Computed values

PBEsol gives AuGeSb in F4̄3m, no. 216 a reflectance at 589 nm of 65.71 %, a refractive index at 589 nm of 3.083, an extinction coefficient at 589 nm of 4.393 and an extinction coefficient at 193 nm of 2.257.
r²SCAN predicts that Y₂Ir₂In in C2/c, no. 15 has a resistivity times mean free path along worst axis of 26.1 ×10⁻¹⁶ Ω m².
r²SCAN predicts that La₃GaO in P4/mmm, no. 123 has an energy of formation of -1.4 eV/atom.
r²SCAN+rVV10 gives CdInBr₃ in Pnma, no. 62 a mean on site force constant (Cd) of 73 N/m, a mean on site force constant (In) of 17 N/m and a mean on site force constant (Br) of 49 N/m.
r²SCAN+U gives BiMnGeO₅ in C2/c, no. 15 a density of 6.87 g/cm³.
r²SCAN gives CrFe3Sb4 in P-3m1 a bulk modulus of 77 GPa.
r²SCAN gives Ti₂SiN in P6₃/mmc, no. 194 a lattice constant a of 2.973 Å and a lattice constant c of 12.78 Å.
HSE06 gives Li on the Mg site (LiMg) in MgCdTe₂ in P3m1, no. 156 a transition level above valence band (0/-1) of 0.15 eV and a transition level below conduction band (0/-1) of 2.07 eV.